Q: What does SevenNet-0 (machine-learned potential) give for TaW4V4 (space group I4/mmm)?
A: The volume of the unit cell (Z = 2) is 273.3 Å³ and the volume per atom is 15.19 Å³.

Task: estimate the r²SCAN0 result for CdP4 (space group P21/c).
Answer: cell volume V (Z = 2) 204.9 Å³

Task: estimate the PET-OMAD-S (machine-learned potential) result for WN (space group P63/mmc).
Answer: unit cell volume 80.28 Å³ and number of formula units Z 4

Q: What does r²SCAN give for Au2InSb (space group P21/m)?
A: The conventional cell volume (Z = 2) is 179.8 Å³.

Task: estimate the r²SCAN result for RaSrAuSi3 (space group Fmmm).
Answer: unit cell volume (48 atoms) 1242 Å³ and volume per atom 25.88 Å³

Task: estimate the r²SCAN result for HoPt7 (space group Fm-3m).
Answer: unit cell volume (Z = 4) 515.2 Å³

Q: What does HSE06 give for K2AgBi (space group Cmcm)?
A: The volume of the unit cell (Z = 4) is 586.2 Å³.

Task: estimate the r²SCAN-L result for TaTi3C2Ge2 (space group Pmm2).
Answer: volume of the conventional unit cell 114.7 Å³ and number of atoms in the cell 8

Q: What does r²SCAN+rVV10 give for Ca2CrN2 (space group C2/m)?
A: The cell volume (Z = 4) is 305.9 Å³.

Q: What does r²SCAN give for Sr2B3C12PN3 (space group P321)?
A: The volume of the unit cell is 245.5 Å³ and the number of formula units Z is 1.

Task: estimate the HSE06 result for TaPt2Al2Ge (space group I4/mmm).
Answer: volume of the conventional unit cell (24 atoms) 365.1 Å³ and volume per atom 15.21 Å³

Q: What does GGA-PBE give for AuBiS2 (space group P3m1)?
A: The cell volume V is 112.6 Å³ and the number of formula units Z is 1.

Q: What does GGA-PBE give for BiTaO4 (space group Cmc21)?
A: The unit cell volume is 348.8 Å³ and the number of formula units Z is 4.

Task: estimate the r²SCAN result for Sc3TiC2S2 (space group P3m1).
Answer: volume of the conventional unit cell 116.2 Å³ and number of atoms in the cell 8

Task: estimate the r²SCAN+rVV10 result for CaCO3·H2O (space group Cmcm).
Answer: volume of the unit cell (Z = 4) 329.3 Å³

Task: estimate the PET-OMat-S (machine-learned potential) result for Pt4Al5In (space group Cm).
Answer: cell volume 340.4 Å³ and number of formula units Z 2

Task: estimate the r²SCAN+D4 result for LaO(IO3) (space group Cc).
Answer: cell volume (Z = 12) 1111 Å³

Q: What does r²SCAN give for Sr4Ni2Mn2O11 (space group R-3m)?
A: The unit cell volume (hexagonal axes) is 728.5 Å³ and the number of formula units Z is 3.

Task: estimate the GGA-PBE result for CsCl-type RuHf.
Answer: unit-cell volume (2 atoms) 34.05 Å³

Q: What does GGA-PBEsol give for MgIn2Se2Te2 (space group C2)?
A: The volume of the unit cell is 438.2 Å³ and the number of formula units Z is 2.

Task: estimate the r²SCAN result for Cs3Mo3Se4 (space group P63/m).
Answer: unit cell volume (Z = 2) 763.0 Å³

Q: What does r²SCAN give for RuIr2Co2 (space group R-3m)?
A: The unit cell volume (hexagonal axes, Z = 3) is 195.8 Å³.

Task: estimate the r²SCAN result for Sr2AuO2Cl (space group R-3m).
Answer: cell volume (hexagonal axes) 401.0 Å³ and number of formula units Z 3

Q: What does r²SCAN give for RbLi2YF6 (space group P4/mmm)?
A: The cell volume (Z = 1) is 112.6 Å³.

Task: estimate the HSEsol result for Sc5Ge3 (space group P63/mcm).
Answer: cell volume V (16 atoms) 313.0 Å³ and volume per atom 19.56 Å³

Task: estimate the GGA-PBEsol result for ZnIn2GeO6 (space group P-6m2).
Answer: cell volume 119.8 Å³ and number of atoms in the cell 10

Task: estimate the revPBE result for Mn3Al (space group I4/mmm).
Answer: volume of the conventional unit cell (8 atoms) 105.0 Å³

Task: estimate the GGA-PBE result for BaAsBr (space group Pnma).
Answer: cell volume 381.2 Å³ and number of atoms in the cell 12

Task: estimate the PET-OMAD-S (machine-learned potential) result for Sr2IrH5 (space group I4mm).
Answer: conventional cell volume 213.7 Å³ and number of formula units Z 2

Q: What does WC give for NiCo3Al4 (space group P4/mmm)?
A: The cell volume (Z = 1) is 91.90 Å³.

Task: estimate the r²SCAN result for RePtAg (space group R-3m).
Answer: unit cell volume (hexagonal axes, 18 atoms) 280.3 Å³ and volume per atom 15.57 Å³

Q: What does r²SCAN give for Nb3Pd (space group Cmmm)?
A: The conventional cell volume (Z = 2) is 136.7 Å³.